Simulation summary

* MgRh4Zn2Al intermetallic in P4/mmm: r2SCAN Re εr at 633 nm wavelength -1.6, absorptive part ε2 of the complex permittivity for 633 nm light 13